crystal & space group & theory & remark & result \\
\hline
trigonal Sn6InBa2 & P-3m1, #164 & r²SCAN & - & V/N 31.1 A^3/atom \\
monoclinic NiHgCl5 & C2/c, #15 & r²SCAN+U+rVV10 & - & electron effective mass m* 2.40 m₀ \\
trigonal YH2Br & P-3m1, #164 & r²SCAN+rVV10 & - & Y RMS displacement per axis at 298 K 0.081 Å; H RMS displacement per axis at 298 K 0.151 Å; Br RMS displacement per axis at 298 K 0.099 Å \\
cubic Cu(100) contact on cubic CsPbF3(100) & - & r²SCAN+rVV10 with HSE06 band edges & this method failed a lab check: a barrier's change between two metals on one substrate & Schottky barrier Φ_p 0.96 eV \\